First-principles data

crystal  space group  functional  result
Th2PuN5  C2/c  r²SCAN  effective electron mass in the c direction 1.7 m₀; electron m* (∥ b) 5.0 m₀
CsInVBr6  P312  r2SCAN+U+rVV10  electron eff. mass (ab plane) 1.0 m₀; effective electron mass in the c direction 0.96 m₀
Rb4SmTm3Se8  R-3m  r2SCAN+rVV10  electron eff. mass (ab plane) 0.47 m₀; effective electron mass in the c direction 0.70 m₀
LiNbI6  C2/m  r2SCAN+rVV10  effective electron mass at 3° to the a* axis 0.88 m₀; electron m* (∥ b) 1.3 m₀; electron effective mass along a direction 3° from [001] 1.6 m₀